DFT results

| Compound | Functional | Valence band offset of BaTe2 with respect to ZnCO3 [eV] | Conduction band offset of BaTe2 with respect to ZnCO3 [eV] |
|---|---|---|---|
| BaTe2(100) on a ZnCO3(10-14) substrate | r2SCAN+rVV10 with HSE06 band edges | 3.88 | -0.880 |